Au3AsS4 (Pmn21) by HSE06 => volume of the conventional unit cell (Z = 2) 427.7 Å³